Task: estimate the DFT-r2SCAN result for N5SiTh2Y in P-4c2.
Answer: conventional cell volume (36 atoms) 487.4 Å³ and volume per atom 13.54 Å³

Q: What does DFT-r2SCAN give for Rb2PrNpO6 in Fm-3m?
A: The conventional cell volume is 685.2 Å³ and the number of formula units Z is 4.

Task: estimate the DFT-r2SCAN result for AgSTl in Pnma.
Answer: conventional cell volume 291.8 Å³ and number of atoms in the cell 12

Q: What does DFT-r2SCAN give for Ni3RhAs8 in P2/m?
A: The conventional cell volume is 199.7 Å³ and the number of formula units Z is 1.

Q: What does PBE+D3(BJ) give for AsNb2O8Sb in Pm?
A: The conventional cell volume (12 atoms) is 181.5 Å³.

Task: estimate the MACE-MPA-0 (machine-learned potential) result for ordered In0.75Ga0.25P0.75Sb0.25 in Pmm2.
Answer: conventional cell volume (8 atoms) 217.3 Å³

Q: What does MACE-MPA-0+D3(BJ) (machine-learned potential) give for AcOCl in P4/nmm?
A: The conventional cell volume (Z = 2) is 123.1 Å³.

Task: estimate the DFT-PBEsol result for Cd4S3Te3Zn2 in C2.
Answer: conventional cell volume (24 atoms) 649.2 Å³

Task: estimate the DFT-r2SCAN result for F3O3Ru2 in R-3.
Answer: conventional cell volume (hexagonal axes) 1200 Å³ and number of atoms in the cell 96

Q: What does DFT-r2SCAN give for ordered Hf0.5ZrTi0.5S3O in C2?
A: The conventional cell volume (24 atoms) is 528.9 Å³.

Q: What does BEEF-vdW give for C15 Bi2Rb?
A: The conventional cell volume (24 atoms) is 943.7 Å³.

Q: What does DFT-PBEsol give for Co9Al2Ge in P-3m1?
A: The conventional cell volume is 131.3 Å³ and the number of atoms in the cell is 12.

Task: estimate the TPSS result for BaCa3Pd in Pm-3m.
Answer: conventional cell volume (Z = 1) 194.3 Å³

Task: estimate the DFT-r2SCAN result for Ga5Pd4Y2 in Fmmm.
Answer: conventional cell volume 795.1 Å³, number of atoms in the cell 44 and volume per atom 18.07 Å³

Q: What does r2SCAN+rVV10 give for NaLiCuAsS4 in I-4?
A: The conventional cell volume (Z = 2) is 325.4 Å³.

Task: estimate the DFT-r2SCAN result for Ca2Au6Sn in P-3m1.
Answer: conventional cell volume (Z = 1) 194.6 Å³ and volume per atom 21.62 Å³